| Formula | Space group | Method | Theoretical min. direct gap [eV] | Theoretical band gap with SOC [eV] |
|---|---|---|---|---|
| Li3 O4 Pu1 | I4/mmm | r²SCAN+U | 1.78 | 1.70 |